r²SCAN run on K2CdHfS4 (P2/m, #10) finished: centroid of the occupied S 3p PDOS (E_VBM = 0) = -2.28 eV
r2SCAN+rVV10 run on AgIn5S8 (C2, #5) finished: centroid of the occupied S 3p PDOS (E_VBM = 0) = -2.80 eV
r2SCAN+rVV10 run on K2LiGaBi2 (Ibam, #72) finished: centroid of the occupied Bi 6s PDOS (E_VBM = 0) = -10.46 eV, Bi 6p electron count per atom (filled states) = 4.1, centroid of the occupied Bi 6p PDOS (E_VBM = 0) = -1.66 eV
r2SCAN+rVV10 run on CsH2ICl8 (P-1) finished: centroid of the occupied Cl 3p PDOS (E_VBM = 0) = -1.53 eV
r2SCAN+rVV10 run on CsTlSnSe2 (C2/m, #12) finished: centroid of the occupied Sn 5s PDOS (E_VBM = 0) = -5.97 eV, Sn 5p electron count per atom (filled states) = 2.0, Se 4p electron count per atom (filled states) = 4.7, centroid of the occupied Se 4p PDOS (E_VBM = 0) = -2.10 eV
r2SCAN+rVV10 run on K2TlRuCl6 (P-1, #2) finished: centroid of the occupied Ru 4d PDOS (E_VBM = 0) = -2.25 eV, Cl 3p electron count per atom (filled states) = 5.5, centroid of the occupied Cl 3p PDOS (E_VBM = 0) = -3.24 eV
r2SCAN+rVV10 run on RbNaTl2Br8 (I-4, #82) finished: centroid of the occupied Br 4p PDOS (E_VBM = 0) = -1.14 eV
r2SCAN+rVV10 run on Cs2Cu2PaSe4 (C2/m, #12) finished: centroid of the occupied Pa 5f PDOS (E_VBM = 0) = -0.97 eV, Se 4p electron count per atom (filled states) = 4.8, centroid of the occupied Se 4p PDOS (E_VBM = 0) = -3.58 eV
r2SCAN+rVV10 run on Rb2HgUCl6 (P21/m) finished: centroid of the occupied U 5f PDOS (E_VBM = 0) = -0.96 eV, Cl 3p electron count per atom (filled states) = 5.4, centroid of the occupied Cl 3p PDOS (E_VBM = 0) = -3.31 eV
r2SCAN+rVV10 run on KNaSnBr6 (P-31c, #163) finished: centroid of the occupied Br 4p PDOS (E_VBM = 0) = -1.07 eV
r2SCAN+rVV10 run on RbLaTeSe (R3m, #160) finished: centroid of the occupied Te 5s PDOS (E_VBM = 0) = -9.36 eV, Te 5p electron count per atom (filled states) = 4.8, centroid of the occupied Te 5p PDOS (E_VBM = 0) = -0.99 eV, Se 4p electron count per atom (filled states) = 4.9, centroid of the occupied Se 4p PDOS (E_VBM = 0) = -1.62 eV
r2SCAN+rVV10 run on Rb2Pb2Te2S (C2/m, #12) finished: centroid of the occupied Te 5s PDOS (E_VBM = 0) = -10.61 eV, Te 5p electron count per atom (filled states) = 4.7, centroid of the occupied Te 5p PDOS (E_VBM = 0) = -1.98 eV, S 3p electron count per atom (filled states) = 5.0, centroid of the occupied S 3p PDOS (E_VBM = 0) = -1.98 eV